Simulation summary

- Ba$_{2}$SrHf$_{2}$O$_{7}$ (I4/mmm): r2SCAN + SOC spin splitting ΔE$_{VB}$ 0.00 meV, valence-band spin-splitting coefficient α 0.00 eV Å, magnitude of the conduction-band spin splitting 0.00 meV, conduction-band spin-splitting constant α 0.00 eV Å
- Ba$_{4}$Hf$_{3}$O$_{10}$ (I4/mmm), point defect $\mathrm{Nb_{Hf}}$, site 2a at 0 0 0: r2SCAN with HSE06 band edges (0/−1) charge transition level above the VBM 4.43 eV
- CsCr(SeO$_{4}$)$_{2}$ (P-3): r2SCAN + SOC magnetic anisotropy ΔE 0.027 meV per magnetic atom
- TlCeZnTe$_{3}$ (Cmcm): r2SCAN+rVV10 net magnetic moment μ 0.00 μB/atom